Calculated properties

compound  space group  system  theory  volumetric change [%]
bismuth oxyselenide  I4/mmm  external pressure of 5 GPa  PBEsol  -4.986
C2F6S2Se6Zn  R-3  external pressure of 2 GPa  r²SCAN+D3(BJ)  -9.434
Al3Mo2  I4/mmm  external pressure of 1.5 GPa  r²SCAN  -0.961
Nd2CuO4  I4/mmm  at 3 GPa  PBEsol  -1.895